Computed values

Q: What does DFT (PBEsol) give for tetragonal Ag9Li in No. 83?
A: The density of states within about 0.2 eV of the Fermi level is 0.265 states/eV per atom.

Q: What does TM give for tetragonal BaCrS2 in No. 129 (-3% biaxial strain in the (001) plane)?
A: The density of states within about 0.2 eV of the Fermi level is 0.139 states/eV per atom, the spin polarisation near the Fermi level is 54.47 %, the largest spin moment on one atom is 3.455 μB, the energy relative to the unstrained cell is 23.22 meV/atom and the mean in-plane stress, positive in tension is -5.496 GPa.

Task: estimate the HSE06 hybrid DFT result for tetragonal CuInNi2 in No. 119.
Answer: density of states within about 0.2 eV of the Fermi level 0.368 states/eV per atom and mean Fermi velocity 7.932 10⁵ m/s

Task: estimate the r2SCAN meta-GGA result for tetragonal AlCo4Ti5 in No. 123 (remark: doubtful: it relaxed to a cell whose proportions differ from the given one's by over 8%).
Answer: density of states within about 0.2 eV of the Fermi level 0.537 states/eV per atom, spin polarisation near the Fermi level 62.03 %, shear modulus (Hill average) 80.45 GPa, Young's modulus (Hill average) 204.6 GPa, elastic constant C11 244.5 GPa and elastic constant C12 92.52 GPa

Task: estimate the DFT-LDA result for tetragonal LiNi5P in No. 123 (+4.5% uniaxial strain along [110], other dimensions held).
Answer: density of states within about 0.2 eV of the Fermi level 1.187 states/eV per atom and largest spin moment on one atom 0.000 μB

Task: estimate the HISS result for a (101)-oriented tetragonal Pd4RhSc5 surface in No. 123 (12.8 Å film) (remark: doubtful: the k-mesh, or the interpolation on it, may be too coarse).
Answer: density of states within about 0.2 eV of the Fermi level 0.385 states/eV per atom

Q: What does HISS+SOC give for Ta4MoW5 in P4/mmm?
A: The density of states within about 0.2 eV of the Fermi level is 0.513 states/eV per atom.

Q: What does MN15-L give for delta′-niobium nitride?
A: The density of states within about 0.2 eV of the Fermi level is 0.186 states/eV per atom and the mean Fermi velocity is 4.697 10⁵ m/s.

Q: What does HSE06 hybrid DFT give for orthorhombic AgAuZr2 in No. 47 (on the lattice of Zr2AuZn)?
A: The density of states within about 0.2 eV of the Fermi level is 0.689 states/eV per atom and the mean Fermi velocity is 6.092 10⁵ m/s.

Task: estimate the SOGGA result for cubic Cu6In2N in No. 225 (on the lattice of Ni6In2N).
Answer: density of states within about 0.2 eV of the Fermi level 0.481 states/eV per atom

Q: What does r2SCAN meta-GGA give for cubic FeGa in No. 221?
A: The density of states within about 0.2 eV of the Fermi level is 0.985 states/eV per atom, the mean Fermi velocity is 3.649 10⁵ m/s, the spin polarisation near the Fermi level is -72.66 % and the largest spin moment on one atom is 2.417 μB.

Task: estimate the WC result for rhombohedral InMg3Pd3 in No. 166.
Answer: density of states within about 0.2 eV of the Fermi level 0.372 states/eV per atom

Q: What does r2SCAN meta-GGA give for monoclinic AuCa2Zn3 in No. 8?
A: The density of states within about 0.2 eV of the Fermi level is 0.543 states/eV per atom, the Drude plasma energy (mean over directions) is 4.418 eV and the resistivity times mean free path, ρλ (mean over directions) is 14.80 10⁻¹⁶ Ω m².

Q: What does DFT (PBEsol) give for a (001)-oriented tetragonal Ir4Sn6Zr surface in No. 121 (9.6 Å film)?
A: The density of states within about 0.2 eV of the Fermi level is 0.497 states/eV per atom.

Q: What does MS-PBEl give for 1T-niobium diselenide in No. 164 (+1.2% uniaxial strain along [1-100])?
A: The density of states within about 0.2 eV of the Fermi level is 0.602 states/eV per atom and the mean Fermi velocity is 4.555 10⁵ m/s.

Task: estimate the optB88-vdW result for monoclinic CGeSi3Sn5 in No. 8.
Answer: density of states within about 0.2 eV of the Fermi level 0.054 states/eV per atom

Task: estimate the HSE06 hybrid DFT result for a (11-20)-oriented hexagonal GeIrTi surface in No. 187 (8.5 Å film).
Answer: density of states within about 0.2 eV of the Fermi level 0.764 states/eV per atom

Q: What does TM give for hexagonal Al2Ti in No. 191?
A: The density of states within about 0.2 eV of the Fermi level is 0.961 states/eV per atom and the mean Fermi velocity is 2.644 10⁵ m/s.

Task: estimate the HSE12+SOC result for orthorhombic CuGa3Mg2 in No. 25 (remark: doubtful: the k-mesh, or the interpolation on it, may be too coarse).
Answer: density of states within about 0.2 eV of the Fermi level 0.233 states/eV per atom

Q: What does r2SCAN+D3(BJ) give for tetragonal In2NbTi in No. 123?
A: The density of states within about 0.2 eV of the Fermi level is 0.490 states/eV per atom and the mean Fermi velocity is 4.778 10⁵ m/s.

Task: estimate the MS-B86bl result for orthorhombic CuGeTiZn in No. 47.
Answer: density of states within about 0.2 eV of the Fermi level 0.348 states/eV per atom and mean Fermi velocity 5.589 10⁵ m/s

Task: estimate the MS0 result for tetragonal F2NbO in No. 123.
Answer: density of states within about 0.2 eV of the Fermi level 0.482 states/eV per atom and mean Fermi velocity 4.151 10⁵ m/s

Q: What does WC give for a (10-10)-oriented trigonal AlLa3Pd6Zn2 surface in No. 164 (9.8 Å film)?
A: The density of states within about 0.2 eV of the Fermi level is 0.621 states/eV per atom.

Task: estimate the DFT (PBEsol) result for tetragonal Pb2SnTe4Zn in No. 123 (at 0.5 GPa).
Answer: density of states within about 0.2 eV of the Fermi level 0.234 states/eV per atom

Task: estimate the r2SCAN+D3(BJ)-ATM result for tetragonal Ti4Zn in No. 139 (+2.4% biaxial strain in the (100) plane, other dimensions held).
Answer: density of states within about 0.2 eV of the Fermi level 1.238 states/eV per atom, energy relative to the unstrained cell 15.49 meV/atom and mean in-plane stress, positive in tension 6.054 GPa

Task: estimate the DFT-LDA result for tetragonal AsGeMo in No. 129 (on the lattice of NbGeAs).
Answer: density of states within about 0.2 eV of the Fermi level 0.768 states/eV per atom

Q: What does HSE06 hybrid DFT give for a (001)-oriented monoclinic Ge2MoSi4Ta2 surface in No. 5 (6.6 Å film)?
A: The density of states within about 0.2 eV of the Fermi level is 0.593 states/eV per atom.

Q: What does HSE06 hybrid DFT give for beta-MoGe2 in I4/mmm (+2.4% biaxial strain in the (100) plane, other dimensions held)?
A: The density of states within about 0.2 eV of the Fermi level is 0.094 states/eV per atom.

Task: estimate the vdW-DF2 result for cubic IrNi in No. 221 (on the lattice of IrAl).
Answer: density of states within about 0.2 eV of the Fermi level 1.657 states/eV per atom, mean Fermi velocity 3.288 10⁵ m/s and largest spin moment on one atom 0.000 μB

Task: estimate the HSE06 hybrid DFT result for monoclinic TaTiW2 in No. 12.
Answer: density of states within about 0.2 eV of the Fermi level 0.807 states/eV per atom and mean Fermi velocity 5.463 10⁵ m/s

Q: What does MS-PBEl give for NiAs-type PtSn in P63/mmc (+3.6% shear strain between [11-20] and [1-100])?
A: The density of states within about 0.2 eV of the Fermi level is 0.351 states/eV per atom, the mean Fermi velocity is 10.08 10⁵ m/s, the energy relative to the unstrained cell is 1.416 meV/atom and the shear stress is 1.018 GPa.

Q: What does WC give for a (11-20)-oriented hexagonal C2GeSZr4 surface in No. 187 (5.0 Å film)?
A: The density of states within about 0.2 eV of the Fermi level is 0.545 states/eV per atom.